DFT (r2SCAN) run on Ca₆SnGe₂ (#71) finished: interstitial electron count per f.u. = 0.76